Compound  Symmetry  System  Theory  εs (AMSET input)  ħω_po [meV]
NaLaSe₄  #125  temperature: 600, carriers: electrons, doping: 19  phonons at Γ and the response to a field (r2SCAN+rVV10)  11.6  23
Rb2Na2Sn2Sb2BrCl  R3m  temperature: 600, bands: hse06, carriers: electrons, doping: 19  phonons at Γ and the response to a field (r2SCAN+rVV10)  10.4  18